Computed values

InGaAlSb2As (Pm) was studied in DFT-PBEsol, where its energy of mixing from InGaAlAs3 and InGaAlSb3 in the Pm structure equals 29.63 meV/atom.